Within r²SCAN, SrMg2O3 in Immm (at 300 K) is found to have a Λ_median of heat-carrying phonons of 12 nm, a median v_g of heat-carrying phonons of 3.9 km/s and a thermal-conductivity-weighted median phonon lifetime of 3.8 ps.
Within r2SCAN+rVV10 with HSE06 band edges, TbNiSb(100) covered by Ba4Ta2O9(10-12) (remark: 4f levels left out) is found to have a valence band step from TbNiSb to Ba4Ta2O9 of -3.47 eV and a conduction band step from TbNiSb to Ba4Ta2O9 of 1.69 eV.